We ran DFT (r2SCAN) on MgNiIn2 in Cmcm and found that its Ni 3d projected DOS at the Fermi level (states/eV per Ni atom) is 0.37, its In 5s projected DOS at the Fermi level (states/eV per In atom) is 0.060 and its In 5p projected DOS at the Fermi level (states/eV per In atom) is 0.33.
When CdPd5 in Cmmm is calculated with DFT (r2SCAN), the Pd 4d projected DOS at the Fermi level (states/eV per Pd atom) is 1.14 and the Cd 4d projected DOS at the Fermi level (states/eV per Cd atom) is 0.009.
We ran DFT (r2SCAN) on In2Au3Pd2 in C2/m and found that its Pd 4d projected DOS at the Fermi level (states/eV per Pd atom) is 0.20, its Au 5d projected DOS at the Fermi level (states/eV per Au atom) is 0.080, its In 5s projected DOS at the Fermi level (states/eV per In atom) is 0.11 and its In 5p projected DOS at the Fermi level (states/eV per In atom) is 0.32.
We ran DFT (r2SCAN) on In2Ti3Mg3 in Amm2 and found that its Ti 3d projected DOS at the Fermi level (states/eV per Ti atom) is 0.67, its In 5s projected DOS at the Fermi level (states/eV per In atom) is 0.011 and its In 5p projected DOS at the Fermi level (states/eV per In atom) is 0.23.
When AuPtBa4 in C2/c is calculated with r²SCAN+rVV10, the Ba 5d projected DOS at the Fermi level (states/eV per Ba atom) is 0.74, the Pt 5d projected DOS at the Fermi level (states/eV per Pt atom) is 0.052 and the Au 5d projected DOS at the Fermi level (states/eV per Au atom) is 0.019.
We ran DFT (r2SCAN) on Al8NiZr2 in P4/mmm and found that its Zr 4d projected DOS at the Fermi level (states/eV per Zr atom) is 0.74, its Ni 3d projected DOS at the Fermi level (states/eV per Ni atom) is 0.30 and its Al 3p projected DOS at the Fermi level (states/eV per Al atom) is 0.21.
We ran DFT (r2SCAN) on Fe4Ni5Pt4 in I4/m and found that its Fe 3d projected DOS at the Fermi level (states/eV per Fe atom) is 0.43, its Ni 3d projected DOS at the Fermi level (states/eV per Ni atom) is 0.45 and its Pt 5d projected DOS at the Fermi level (states/eV per Pt atom) is 0.26.
When Ag2MgGaTe4 in I-4 is calculated with r²SCAN+rVV10, the Ag 4d projected DOS at the Fermi level (states/eV per Ag atom) is 0.41, the Ga 4s projected DOS at the Fermi level (states/eV per Ga atom) is 0.013, the Ga 4p projected DOS at the Fermi level (states/eV per Ga atom) is 0.050, the Te 5s projected DOS at the Fermi level (states/eV per Te atom) is 0.007 and the Te 5p projected DOS at the Fermi level (states/eV per Te atom) is 1.12.
We ran DFT (r2SCAN) on SnRh2BaAs in I4mm and found that its Ba 5d projected DOS at the Fermi level (states/eV per Ba atom) is 0.54, its Rh 4d projected DOS at the Fermi level (states/eV per Rh atom) is 0.37, its Sn 5s projected DOS at the Fermi level (states/eV per Sn atom) is 0.037, its Sn 5p projected DOS at the Fermi level (states/eV per Sn atom) is 0.37, its As 4s projected DOS at the Fermi level (states/eV per As atom) is 0.022 and its As 4p projected DOS at the Fermi level (states/eV per As atom) is 0.25.
When InMnPt2 in Pmmn is calculated with DFT (r2SCAN), the Pt 5d projected DOS at the Fermi level (states/eV per Pt atom) is 0.16, the Mn 3d projected DOS at the Fermi level (states/eV per Mn atom) is 0.18, the In 5s projected DOS at the Fermi level (states/eV per In atom) is 0.057 and the In 5p projected DOS at the Fermi level (states/eV per In atom) is 0.25.
When GaCo2Sc in P4/mmm is calculated with DFT (r2SCAN), the Sc 3d projected DOS at the Fermi level (states/eV per Sc atom) is 0.050, the Co 3d projected DOS at the Fermi level (states/eV per Co atom) is 0.057, the Ga 4s projected DOS at the Fermi level (states/eV per Ga atom) is 0.003 and the Ga 4p projected DOS at the Fermi level (states/eV per Ga atom) is 0.011.
When SrCo2Ga in R-3m is calculated with DFT (r2SCAN), the Sr 4d projected DOS at the Fermi level (states/eV per Sr atom) is 0.13, the Co 3d projected DOS at the Fermi level (states/eV per Co atom) is 0.40, the Ga 4s projected DOS at the Fermi level (states/eV per Ga atom) is 0.023 and the Ga 4p projected DOS at the Fermi level (states/eV per Ga atom) is 0.37.
When SrIr2Zn in R-3m is calculated with DFT (r2SCAN), the Sr 4d projected DOS at the Fermi level (states/eV per Sr atom) is 0.081, the Ir 5d projected DOS at the Fermi level (states/eV per Ir atom) is 1.27 and the Zn 3d projected DOS at the Fermi level (states/eV per Zn atom) is 0.037.
We ran DFT (r2SCAN) on VHf3C2As2 in P3m1 and found that its Hf 5d projected DOS at the Fermi level (states/eV per Hf atom) is 0.43, its V 3d projected DOS at the Fermi level (states/eV per V atom) is 1.01, its C 2p projected DOS at the Fermi level (states/eV per C atom) is 0.086, its As 4s projected DOS at the Fermi level (states/eV per As atom) is 0.011 and its As 4p projected DOS at the Fermi level (states/eV per As atom) is 0.25.
We ran DFT (r2SCAN) on Mn7Ca2P4 in Pmn2_1 and found that its Ca 3d projected DOS at the Fermi level (states/eV per Ca atom) is 0.44, its Mn 3d projected DOS at the Fermi level (states/eV per Mn atom) is 0.89 and its P 3p projected DOS at the Fermi level (states/eV per P atom) is 0.11.
We ran r²SCAN+rVV10 on HgSb2 in I4_1/amd and found that its Hg 5d projected DOS at the Fermi level (states/eV per Hg atom) is 0.026, its Sb 5s projected DOS at the Fermi level (states/eV per Sb atom) is 0.031 and its Sb 5p projected DOS at the Fermi level (states/eV per Sb atom) is 0.41.